{"formula": "Y3Mg3PdCuAg", "sg": "P-6", "xc": "DFT-r2SCAN", "formation enthalpy [eV/atom]": -0.40}